DFT results

Within r2SCAN, HgSc(CO3)2 [P-1] is found to have a stiffness coefficient c44 of 17.3 GPa, a stiffness coefficient c55 of 41.2 GPa, a stiffness coefficient c66 of 34.1 GPa, a stiffness coefficient c14 of 0.7 GPa, a stiffness coefficient c15 of 13.7 GPa and a stiffness coefficient c16 of 18.5 GPa.

Cs2NaAsO4 [P2_1/m] was studied in r2SCAN, where its electron DOS effective mass equals 0.42 m0, its effective density of states in the conduction band at 300 K equals 6.8e+18 per cm³, its energy offset of the second conduction band from the first equals 1.29 eV, its hole mass equals 7.4 m0, its hole DOS mass mdh equals 11 m0 and its effective density of states at the valence band edge at 300 K equals 9.1e+20 per cm³.

La4In2O [I4/mmm] was studied in r2SCAN, where its free-carrier plasma energy without interband screening equals 1.59 eV, its minimum unscreened ħω_p over polarizations equals 1.50 eV, its position of the lowest plasmon resonance equals 10.87 eV, its negative of the ratio of the real to the imaginary part of the permittivity at 633 nm equals 0.05, its fraction of incident sunlight absorbed by an opaque specimen equals 48 % and its visible light transmittance of a 10 nm film equals 34 %.

Y3Co6Al2 [Im-3m] was studied in r2SCAN, where its electron population outside the atomic regions per formula unit equals 0.22.